DFT results

Task: estimate the DFT (LDA) result for Zn4TeO7 (F-43m).
Answer: cell volume V 613.0 Å³, number of atoms in the cell 48 and volume per atom 12.77 Å³

Task: estimate the r²SCAN+rVV10 result for HfHCl3 (Ima2).
Answer: cell volume V 642.4 Å³ and number of atoms in the cell 20

Q: What does DFT (r2SCAN) give for tetragonal ZrPd$_2$Al$_5$ (I4/mmm)?
A: The cell volume V (16 atoms) is 252.3 Å³.

Q: What does SevenNet-0 (machine-learned potential) give for orthorhombic KBiZr$_2$O$_6$ (Pmm2)?
A: The cell volume V (Z = 1) is 150.9 Å³ and the volume per atom is 15.09 Å³.

Task: estimate the r²SCAN+rVV10 result for monoclinic La$_5$As$_4$Se (C2/m).
Answer: cell volume V (Z = 2) 583.2 Å³

Q: What does DFT (r2SCAN) give for tetragonal Na$_2$Th$_8$(CN$_2$)$_5$N$_8$ (I4/mmm)?
A: The cell volume V (Z = 2) is 1082 Å³.

Task: estimate the DFT (PBEsol) result for trigonal KZnCoH$_6$ (P312).
Answer: cell volume V 94.19 Å³ and number of formula units Z 1

Q: What does DFT (PBEsol) give for CrB-type HfAl?
A: The cell volume V is 148.5 Å³, the number of formula units Z is 4 and the volume per atom is 18.56 Å³.